BeZn3S4 [P-43m] by PBEsol => volume of the unit cell (Z = 1) 142.5 Å³
La2O2(CN2) (lanthanum dioxymonocyanamide) [Fmm2] by r2SCAN => cell volume V (28 atoms) 437.1 Å³, volume per atom 15.61 Å³
AcHFI [R3m] by PET-MAD-S 1.6+D3(BJ) (machine-learned potential) => conventional cell volume (hexagonal axes, 12 atoms) 272.4 Å³
LaRh3B [Pm-3m] by r²SCAN+rVV10 => volume of the unit cell 76.40 Å³, number of formula units Z 1, volume per atom 15.28 Å³
KAlF4 (potassium aluminum tetrafluoride) [Cm] by r2SCAN => conventional cell volume (72 atoms) 990.7 Å³, volume per atom 13.76 Å³
rutile germanium oxide [P42/mnm] by HSE06 => conventional cell volume 55.62 Å³, number of atoms in the cell 6
rutile HfO2 [P42/mnm] by LAK => cell volume V 75.72 Å³, number of atoms in the cell 6, volume per atom 12.62 Å³
beta-Ti3Au [Pm-3n] by HISS+SOC => unit cell volume (Z = 2) 129.2 Å³
CmMnAsO [P4/nmm] by r2SCAN => volume of the unit cell (8 atoms) 143.4 Å³
NiCu3 [P4/mmm] by MEAM (force field) => conventional cell volume (Z = 1) 46.27 Å³
bismuth-V by r²SCAN+rVV10 => unit cell volume 61.12 Å³, number of atoms in the cell 2
Sc2Ru3Pt [R-3m] by PBEsol => unit cell volume (hexagonal axes) 290.6 Å³, number of formula units Z 3
CaTiO2S [P4/mmm] by LDA => unit cell volume (Z = 1) 70.54 Å³
BaMnSb [P4/nmm] by SevenNet-0 (machine-learned potential) (remark: not the ground state) => cell volume V (Z = 2) 183.3 Å³
InGeGaTe3 [P3m1] by PBEsol => cell volume V (Z = 1) 159.0 Å³
DyPt4Pb [F-43m] by r2SCAN => volume of the conventional unit cell 447.1 Å³, number of formula units Z 4
LaSb2O4Br [P4/mmm] by MACE-MPA-0 (machine-learned potential) => cell volume V 140.0 Å³, number of formula units Z 1, volume per atom 17.49 Å³
HgZn [R-3m] by MACE-MPA-0 (machine-learned potential) => unit cell volume (hexagonal axes) 126.9 Å³, number of formula units Z 3
Re2MoO9 [P4/mmm] by PBE => unit-cell volume 164.7 Å³, number of atoms in the cell 12
K2CuBAs2 [Cmcm] by r2SCAN => cell volume V 716.9 Å³, number of atoms in the cell 24, volume per atom 29.87 Å³
KNiF3 (potassium nickel trifluoride) [I4/mcm] by vdW-DF-C09 (remark: not the ground state) => conventional cell volume (20 atoms) 255.0 Å³
KAgCa2Cl6 [Pmc21] by r²SCAN+rVV10 => unit cell volume 519.6 Å³, number of formula units Z 2, volume per atom 25.98 Å³
LaPtTe [P-6m2] by SG4 => unit-cell volume (3 atoms) 72.88 Å³, volume per atom 24.29 Å³
Mn6PtNiN2 [P4/mmm] by PBEsol => volume of the unit cell (10 atoms) 101.2 Å³, volume per atom 10.12 Å³
calcium metagermanate perovskite [Pnma] by r²SCAN+U => unit cell volume 207.2 Å³, number of formula units Z 4, volume per atom 10.36 Å³
LiScW2O8 (lithium scandium tungstate) [C2/c] by r²SCAN+rVV10 => cell volume 535.7 Å³, number of atoms in the cell 48, volume per atom 11.16 Å³
Ni3CuSn2 [P6/mmm] by PBEsol => unit cell volume (Z = 1) 94.01 Å³
Sc2In4AlGaN8 [Amm2] by PBE (remark: doubtful: the cells may differ in a second way, such as a distortion that only some of them made, so their differences needn't come from the stated change) => unit cell volume 382.1 Å³, number of formula units Z 2
Ag2CdSiSeS3 [P1] by r2SCAN => unit cell volume 184.7 Å³, number of formula units Z 1
NaBa2TcO6 [Fm-3m] by vdW-DF-cx => volume of the unit cell 559.6 Å³, number of formula units Z 4
H3PO4 (phosphoric acid) [P21/c] by PET-OMATPES (a learned potential that was trained on r²SCAN), at its own relaxed structure and not DFT's => volume of the unit cell 308.5 Å³, number of atoms in the cell 32, volume per atom 9.640 Å³
HfPd3Au2 [Cmmm] by SevenNet-l3i5 (machine-learned potential) => unit cell volume 203.4 Å³, number of formula units Z 2